First-principles data

We ran r²SCAN+rVV10 on tetragonal MnLiCsTe₂ (I4̄m2) and found that its mean electron mass is 1.50 electron masses. We ran r²SCAN on orthorhombic GaInCa₂O₅ (Cmc2₁) and found that its highest polar longitudinal frequency is 733 cm-1. We ran PET-OMat-S (machine-learned potential) on a neutral Al vacancy in TaRh2Al (I4/mmm) (32-atom cell, from the pure elements) and found that its defect formation energy is 2.13 eV. We ran r²SCAN on TaNbN2 (P-6m2) and found that its energy of formation is -1.28 eV per atom.